DFT-r2SCAN predicts that K3(HF)2(HSO4)(SO4) (space group C2) has an E<sub>hull</sub> of 0.0 meV atom⁻¹, a cohesive energy of the solid of 4.06 eV per atom and a calculated density of 2.39 g/cc.
DFT-r2SCAN gives Li4TbY3S8 (space group R-3m) an E<sub>hull</sub> of 0.0 meV atom⁻¹ and a calculated density of 3.60 g/cc.
r2SCAN+rVV10 gives CsRbSiSe3 (space group C2/m) an E<sub>hull</sub> of 9 meV atom⁻¹, a cohesive energy of the solid of 3.58 eV per atom and a calculated density of 3.88 g/cc.
DFT-r2SCAN predicts that AcPuO5H (space group C2/c) has an E<sub>hull</sub> of 69 meV atom⁻¹, a cohesive energy of the solid of 5.62 eV per atom, a calculated density of 8.02 g/cc and a spin-orbit-corrected formation energy per atom of -2.763 eV per atom.
r2SCAN+rVV10 gives C9H15NOS (space group P-1) an E<sub>hull</sub> of 153 meV atom⁻¹, a cohesive energy of the solid of 4.42 eV per atom and a calculated density of 1.35 g/cc.
r2SCAN+U predicts that Cs<sub>2</sub>TlUCl<sub>8</sub> (space group P2/m) has an E<sub>hull</sub> of 124 meV atom⁻¹ and a calculated density of 3.49 g/cc.
r2SCAN+rVV10 predicts that TaAsPCl<sub>13</sub> (space group Cmc2<sub>1</sub>) has an E<sub>hull</sub> of 6 meV atom⁻¹, a cohesive energy of the solid of 3.19 eV per atom, a calculated density of 2.80 g/cc and a spin-orbit-corrected formation energy per atom of -1.189 eV per atom.
r2SCAN+rVV10 gives Cs<sub>2</sub>TlGe<sub>2</sub>I<sub>7</sub> (space group C2/m) an E<sub>hull</sub> of 50 meV atom⁻¹, a cohesive energy of the solid of 2.70 eV per atom, a calculated density of 4.85 g/cc and a spin-orbit-corrected formation energy per atom of -0.820 eV per atom.
r2SCAN+rVV10 gives C12H13N7O3 (space group P-1) an E<sub>hull</sub> of 174 meV atom⁻¹, a cohesive energy of the solid of 4.95 eV per atom and a calculated density of 1.61 g/cc.
r2SCAN+rVV10 predicts that Rb2La2PaSe6 (space group C2/m) has an E<sub>hull</sub> of 33 meV atom⁻¹, a cohesive energy of the solid of 4.96 eV per atom, a calculated density of 4.88 g/cc and a spin-orbit-corrected formation energy per atom of -1.947 eV per atom.
DFT-r2SCAN predicts that Ho<sub>3</sub>InS<sub>6</sub> (space group Pnnm) (remark: 4f levels left out) has an E<sub>hull</sub> of 14 meV atom⁻¹ and a calculated density of 6.33 g/cc.
r2SCAN+U predicts that KNaPuF<sub>6</sub> (space group P-31c) has an E<sub>hull</sub> of 99 meV atom⁻¹ and a calculated density of 4.18 g/cc.
DFT-r2SCAN predicts that KCrZrS4 (space group Pm) has an E<sub>hull</sub> of 0.0 meV atom⁻¹, a cohesive energy of the solid of 4.66 eV per atom and a calculated density of 3.02 g/cc.
r2SCAN+rVV10 gives Cs2NbBr4F2 (space group C2/m) an E<sub>hull</sub> of 3 meV atom⁻¹, a cohesive energy of the solid of 3.97 eV per atom and a calculated density of 4.16 g/cc.
r2SCAN+rVV10 predicts that C<sub>11</sub>H<sub>8</sub>F<sub>7</sub>N<sub>2</sub>O<sub>3</sub>PS (space group Pc) has an E<sub>hull</sub> of 275 meV atom⁻¹, a cohesive energy of the solid of 4.88 eV per atom and a calculated density of 2.02 g/cc.
DFT-r2SCAN gives SrRhPuO6 (space group P-31c) an E<sub>hull</sub> of 84 meV atom⁻¹, a cohesive energy of the solid of 5.31 eV per atom, a calculated density of 6.69 g/cc and a spin-orbit-corrected formation energy per atom of -2.316 eV per atom.